r2SCAN run on Na2O4SiZn in Pc, monoclinic finished: density = 3.39 g/cc, decomposition energy (negative if stable) = -19 meV/atom, cohesion energy = 4.80 eV atom⁻¹ [expt.: density 3.4 g/cm³ (single crystal)]
r2SCAN+U run on NpO8Se2Sr in P-1, triclinic finished: number of 2p electrons per oxygen atom in filled states = 4.7, VBM-referenced center of mass of the occupied O 2p partial DOS = -2.42 eV
r2SCAN+rVV10 shifted to the HSE06 gap run on C15H13FN2O3 in P-1 finished: direct-transition absorption onset at α = 1 × 10⁴ cm⁻¹ = 4.01 eV, calculated E_onset − Eg = 0.06 eV, direct-transition absorption onset at α = 10 × 10⁴ cm⁻¹ = 4.02 eV, direct contribution to the absorption coefficient at 589 nm = 0.00 per μm, limiting efficiency of a 0.5-micrometre-thick solar cell based on the direct absorption spectrum = 0.0 %
r2SCAN+rVV10 run on CsCuI4Sr in P21/m, monoclinic finished: ΔE_hull = 15 meV/atom, cohesion energy = 3.22 eV atom⁻¹, density = 4.75 g/cc, formation enthalpy with spin-orbit coupling = -1.390 eV atom⁻¹